Computed values

crystal; space group; method; mean static relative permittivity εs; average polar phonon energy [meV]; average phonon energy [meV]
cubic Ga3AlSb4; P-43m, no. 215; DFT (r2SCAN); 14.8; 31; 20